Computed values

MgHgSn2As2P2 [C2]; r²SCAN; average bond length from As to its 4 closest atoms: 2.625 Å; average bond length from P to its 4 closest atoms: 2.547 Å